* Ag$_{3}$SiS$_{4}$ (I$\bar{4}$2m, #121): r2SCAN reflectance (450 nm) 16 %, reflectance (550 nm) 12 %, reflectance (633 nm) 8 %, reflectance (650 nm) 8 %
* sodium osmium oxide (Na$_{2}$OsO$_{5}$) (Cc, #9): HSE06 computed band gap 2.88 eV
* CuGaOS (P2$_{1}$/c, #14): r2SCAN + spin-orbit coupling (remark: The undoped crystal's own electrons and holes change the coefficient by 10 μV/K or more up to 10¹⁹ per cm³ at 600 K and up to 10²⁰ at 900 K, and the second set's often at heavier doping and lower temperature too. Those values, of which some even have their sign reversed, hang on the gap, and on giving electrons and holes the same relaxation time. r2SCAN usually makes a gap too narrow. HSE06 gives these bands a gap of 1.33 eV) undoped carriers of each sign (300 K) 5.1e+15 per cm³, undoped carriers of each sign (600 K) 9.8e+17 per cm³, undoped carriers of each sign (900 K) 7e+18 per cm³
* Rb$_{2}$GeF$_{4}$Br$_{2}$ (I4/mmm, #139), (100)-plane biaxial strain: +2.25%: r2SCAN (remark: without LO-TO splitting) highest zone-center phonon 582 cm-1
* intermetallic La$_{2}$NiPt$_{3}$Zn$_{4}$ (P$\bar{4}$m2, #115): r2SCAN mean Bader basin volume (La) 21.1 Å³, mean Bader basin volume (Ni) 15.4 Å³, mean Bader basin volume (Pt) 24.7 Å³, mean Bader basin volume (Zn) 13.9 Å³
* Rb$_{2}$(PF$_{6}$)F$_{2}$ (C2/m, #12): HSE06 computed band gap 4.34 eV
* Sm$_{4}$N$_{2}$S$_{3}$ (C2/m, #12): r2SCAN bulk modulus 79 GPa
* YTiPO (P4/nmm, #129): SevenNet-l3i5 (machine-learned potential) lowest optical phonon at the zone centre (negative if imaginary) 56.40 cm⁻¹